First-principles data

The (110) face of beryllium chloride (P2<sub>1</sub>3, No. 198) was studied in r²SCAN, where its specific surface energy equals 0.06 J m⁻².
Within r²SCAN, the (001) surface of LaC6N9 (Cmcm) (ending in N over 2 C) is found to have a specific surface energy of 0.10 J m⁻².
Within r²SCAN+rVV10, the (112) face of Al<sub>2</sub>CS (I-42d, No. 122) (remark: may be polar) is found to have a specific surface energy of 2.34 J m⁻².
The (201) face of BaTi<sub>4</sub>O<sub>6</sub> (P4/mmm, No. 123) was studied in r²SCAN, where its specific surface energy equals 1.17 J m⁻².